[PBEsol on HSE06 bands] SnGe3O8 [Immm], electrons: a-axis drift mobility (300 K) = 400 cm²/(V s), μ_drift (∥ b, 300 K) = 330 cm²/(V s), μ_drift (∥ c, 300 K) = 250 cm²/(V s)
[PBEsol on HSE06 bands+SOC] alpha-quartz silicon(IV) oxide, holes in the valence band (remark: At their thermal speed the carriers would travel less than 0.5 nm between collisions, so transport in bands, which the calculation assumes, doesn't hold): carrier drift mobility (300 K) = 1.8 cm²/(V s), density-of-states-weighted mobility at 300 K = 63 cm²/(V s), diffusivity at 300 K = 0.047 cm²/s, carrier momentum relaxation time τm at T = 300 K = 4.7 fs, acoustic-mode share of the electrical resistance to the nearest 5 per cent = 20, m*_cond(300 K) = 4.6 m0